Computed values

When Lu3BO6 (space group No. 36) is calculated with r2SCAN, the phononic thermal conductivity κph parallel to the crystallographic a axis at room temperature from the BTE at the r2SCAN level is 4.84 W m⁻¹ K⁻¹, the κL along b at room temperature (r2SCAN, phonon BTE) is 3.27 W m⁻¹ K⁻¹, the lattice thermal conductivity along [001] at room temperature obtained by solving the BTE with r2SCAN force constants is 7.85 W m⁻¹ K⁻¹, the phonon mean-free-path at a normalised accumulated thermal conductivity of 0.5 at room temperature (Peierls–Boltzmann equation, r²SCAN) is 57.1 nm, the average LTC at room temperature excluding isotope scattering, from r2SCAN Boltzmann transport calculations is 5.34 W m⁻¹ K⁻¹ and the τ_4ph⁻¹/τ_tot⁻¹ for heat-carrying modes (r2SCAN-BTE, T = 300 K) is 7.4 %.
When octalithium silicate (space group No. 185) is calculated with r2SCAN, the phononic thermal conductivity κph parallel to the crystallographic a axis at room temperature from the BTE at the r2SCAN level is 9.06 W m⁻¹ K⁻¹, the κL along b at room temperature (r2SCAN, phonon BTE) is 9.06 W m⁻¹ K⁻¹, the lattice thermal conductivity along [001] at room temperature obtained by solving the BTE with r2SCAN force constants is 7.87 W m⁻¹ K⁻¹, the phonon mean-free-path at a normalised accumulated thermal conductivity of 0.5 at room temperature (Peierls–Boltzmann equation, r²SCAN) is 31.5 nm, the average LTC at room temperature excluding isotope scattering, from r2SCAN Boltzmann transport calculations is 8.84 W m⁻¹ K⁻¹ and the τ_4ph⁻¹/τ_tot⁻¹ for heat-carrying modes (r2SCAN-BTE, T = 300 K) is 4.1 %.
When MnMoN2 (space group Pbcm) is calculated with r2SCAN (remark: without scattering by spins), the phononic thermal conductivity κph parallel to the crystallographic a axis at room temperature from the BTE at the r2SCAN level is 25.25 W m⁻¹ K⁻¹, the κL along b at room temperature (r2SCAN, phonon BTE) is 24.72 W m⁻¹ K⁻¹, the lattice thermal conductivity along [001] at room temperature obtained by solving the BTE with r2SCAN force constants is 10.53 W m⁻¹ K⁻¹, the average LTC at room temperature excluding isotope scattering, from r2SCAN Boltzmann transport calculations is 21.68 W m⁻¹ K⁻¹ and the largest eigenvalue of κ_lat (r2SCAN, phonon BTE, T = 300 K) is 25.25 W m⁻¹ K⁻¹.
We ran r2SCAN on GaAlN2 (space group P3m1) and found that its phononic thermal conductivity κph parallel to the crystallographic a axis at room temperature from the BTE at the r2SCAN level is 213.34 W m⁻¹ K⁻¹, its κL along b at room temperature (r2SCAN, phonon BTE) is 213.34 W m⁻¹ K⁻¹, its lattice thermal conductivity along [001] at room temperature obtained by solving the BTE with r2SCAN force constants is 133.08 W m⁻¹ K⁻¹, its phonon mean-free-path at a normalised accumulated thermal conductivity of 0.5 at room temperature (Peierls–Boltzmann equation, r²SCAN) is 528.3 nm, its average LTC at room temperature excluding isotope scattering, from r2SCAN Boltzmann transport calculations is 200.04 W m⁻¹ K⁻¹ and its τ_4ph⁻¹/τ_tot⁻¹ for heat-carrying modes (r2SCAN-BTE, T = 300 K) is 2.6 %.
We ran r2SCAN+rVV10 on ZnSiAsP (space group No. 24) and found that its phononic thermal conductivity κph parallel to the crystallographic a axis at room temperature from the BTE at the r2SCAN level is 21.42 W m⁻¹ K⁻¹, its κL along b at room temperature (r2SCAN, phonon BTE) is 20.76 W m⁻¹ K⁻¹, its lattice thermal conductivity along [001] at room temperature obtained by solving the BTE with r2SCAN force constants is 19.70 W m⁻¹ K⁻¹, its phonon mean-free-path at a normalised accumulated thermal conductivity of 0.5 at room temperature (Peierls–Boltzmann equation, r²SCAN) is 332.4 nm, its average LTC at room temperature excluding isotope scattering, from r2SCAN Boltzmann transport calculations is 21.37 W m⁻¹ K⁻¹ and its τ_4ph⁻¹/τ_tot⁻¹ for heat-carrying modes (r2SCAN-BTE, T = 300 K) is 6.9 %.
We ran r2SCAN on Al2GeSe (space group I-42d) and found that its phononic thermal conductivity κph parallel to the crystallographic a axis at room temperature from the BTE at the r2SCAN level is 22.81 W m⁻¹ K⁻¹, its κL along b at room temperature (r2SCAN, phonon BTE) is 22.81 W m⁻¹ K⁻¹, its lattice thermal conductivity along [001] at room temperature obtained by solving the BTE with r2SCAN force constants is 21.65 W m⁻¹ K⁻¹, its phonon mean-free-path at a normalised accumulated thermal conductivity of 0.5 at room temperature (Peierls–Boltzmann equation, r²SCAN) is 226.1 nm, its average LTC at room temperature excluding isotope scattering, from r2SCAN Boltzmann transport calculations is 23.86 W m⁻¹ K⁻¹ and its τ_4ph⁻¹/τ_tot⁻¹ for heat-carrying modes (r2SCAN-BTE, T = 300 K) is 9.4 %.
When Cu2BeSiS4 (space group I-4) is calculated with r2SCAN+rVV10, the phononic thermal conductivity κph parallel to the crystallographic a axis at room temperature from the BTE at the r2SCAN level is 8.50 W m⁻¹ K⁻¹, the κL along b at room temperature (r2SCAN, phonon BTE) is 8.50 W m⁻¹ K⁻¹, the lattice thermal conductivity along [001] at room temperature obtained by solving the BTE with r2SCAN force constants is 8.45 W m⁻¹ K⁻¹, the phonon mean-free-path at a normalised accumulated thermal conductivity of 0.5 at room temperature (Peierls–Boltzmann equation, r²SCAN) is 229.5 nm, the average LTC at room temperature excluding isotope scattering, from r2SCAN Boltzmann transport calculations is 8.53 W m⁻¹ K⁻¹ and the four-phonon contribution to the total scattering rate of heat-carrying phonons at room temperature (dispersion-corrected r2SCAN) is 12 %.
When magnesium mercury sulfide (Mg2HgS3) (space group No. 43) is calculated with r2SCAN+rVV10, the phononic thermal conductivity κph parallel to the crystallographic a axis at room temperature from the BTE at the r2SCAN level is 1.60 W m⁻¹ K⁻¹, the κL along b at room temperature (r2SCAN, phonon BTE) is 1.70 W m⁻¹ K⁻¹, the lattice thermal conductivity along [001] at room temperature obtained by solving the BTE with r2SCAN force constants is 1.65 W m⁻¹ K⁻¹, the phonon mean-free-path at a normalised accumulated thermal conductivity of 0.5 at room temperature (Peierls–Boltzmann equation, r²SCAN) is 17.0 nm, the average LTC at room temperature excluding isotope scattering, from r2SCAN Boltzmann transport calculations is 1.67 W m⁻¹ K⁻¹ and the τ_4ph⁻¹/τ_tot⁻¹ for heat-carrying modes (r2SCAN-BTE, T = 300 K) is 22.4 %.
When intermetallic ScNbNi2Sn2 (space group No. 160) is calculated with r2SCAN+rVV10, the phononic thermal conductivity κph parallel to the crystallographic a axis at room temperature from the BTE at the r2SCAN level is 13.11 W m⁻¹ K⁻¹, the κL along b at room temperature (r2SCAN, phonon BTE) is 13.11 W m⁻¹ K⁻¹, the lattice thermal conductivity along [001] at room temperature obtained by solving the BTE with r2SCAN force constants is 11.18 W m⁻¹ K⁻¹, the phonon mean-free-path at a normalised accumulated thermal conductivity of 0.5 at room temperature (Peierls–Boltzmann equation, r²SCAN) is 62.6 nm, the average LTC at room temperature excluding isotope scattering, from r2SCAN Boltzmann transport calculations is 12.89 W m⁻¹ K⁻¹ and the τ_4ph⁻¹/τ_tot⁻¹ for heat-carrying modes (r2SCAN-BTE, T = 300 K) is 3.0 %.
When magnesium zinc selenide (MgZn3Se4) (space group No. 121) is calculated with r2SCAN, the phononic thermal conductivity κph parallel to the crystallographic a axis at room temperature from the BTE at the r2SCAN level is 12.94 W m⁻¹ K⁻¹, the κL along b at room temperature (r2SCAN, phonon BTE) is 12.94 W m⁻¹ K⁻¹, the lattice thermal conductivity along [001] at room temperature obtained by solving the BTE with r2SCAN force constants is 12.88 W m⁻¹ K⁻¹, the phonon mean-free-path at a normalised accumulated thermal conductivity of 0.5 at room temperature (Peierls–Boltzmann equation, r²SCAN) is 161.1 nm, the average LTC at room temperature excluding isotope scattering, from r2SCAN Boltzmann transport calculations is 13.47 W m⁻¹ K⁻¹ and the τ_4ph⁻¹/τ_tot⁻¹ for heat-carrying modes (r2SCAN-BTE, T = 300 K) is 15.0 %.